Calculated properties

r2SCAN+U gives TlMnMoF6 (P-31c) a first-neighbor distance r(Mo–F) of 2.07 Å, a first-neighbor distance r(Mn–F) of 2.13 Å and a first-neighbor distance r(Tl–F) of 2.78 Å.